1. potassium pyrophosphate (P6_3/mmc): HSE06 computed electronic band gap 5.43 eV
2. Mn6RuIr (P4/m): r2SCAN computed electronic band gap 0.00 eV
3. Ba2RhVO6 (Fm-3m): r2SCAN computed electronic band gap 0.55 eV
4. Ba2RuZnO6 (Fm-3m): v2-sregTM (remark: not the ground state) computed electronic band gap 0.00 eV
5. TlGaSSe (P6_3mc), under uniaxial strain of +3.6% in the [11-20] direction: SCAN0 computed electronic band gap 1.47 eV
6. InAlBP3 (P3m1), (11-20) surface, 5.6 Å film: HSE06 computed electronic band gap 1.17 eV
7. LaPdCu (C2/m): r2SCAN computed electronic band gap 0.00 eV
8. CaAl3 (Pmmn): r2SCAN computed electronic band gap 0.00 eV
9. SnGe5 (P-4m2): HISS (remark: doubtful) computed electronic band gap 0.67 eV
10. AuCuCoSn (Pmmm): PBEsol computed electronic band gap 0.00 eV
11. MgCo4O8 (R3m): HSE06 computed electronic band gap 1.92 eV
12. K2LiUSe4 (P2/m): HSE06 computed electronic band gap 1.83 eV
13. SnCd3Se4 (I4/mmm), at the lattice parameters of SnGe3Se4: HSE06 computed electronic band gap 0.00 eV
14. MgI2·2H2O (C2/m): HSE06 computed electronic band gap 4.92 eV
15. barium nonahydridorhenate (P6_3/mmc): GW (G0W0@r²SCAN) computed electronic band gap 6.15 eV
16. UPuO4 (R-3m): HSE06 computed electronic band gap 1.01 eV
17. Li2CeYTe4 (P2/m): HSE06 computed electronic band gap 1.60 eV
18. Ca2YAg (110) surface (P4mm), slab thickness = 7.7 Å: PBEsol computed electronic band gap 0.00 eV
19. Zr3Te2 (I4/mmm): HSE06 computed electronic band gap 0.00 eV
20. BiSnGeO5 (P1): r²SCAN+rVV10 computed electronic band gap 0.35 eV
21. Rb2GeBr2F4 (I4/mmm): optB86b-vdW computed electronic band gap 3.31 eV
22. C5H6AgN3O3 (P1): HSE06 computed electronic band gap 3.64 eV
23. Ir3Si (I4/mcm), -3% biaxial strain in (110), no Poisson relaxation: PBEsol computed electronic band gap 0.00 eV
24. SrNi2GeAs (I4mm): r2SCAN computed electronic band gap 0.00 eV